Calculated properties

Crystal; Space group; Theory; ρλ along the worst axis [×10⁻¹⁶ Ω m²]
Sr2AgSn; P4/mmm; r2SCAN; 73.5